Q: What does r²SCAN give for MoGa2B in P2/c?
A: The formation enthalpy is -0.24 eV per atom.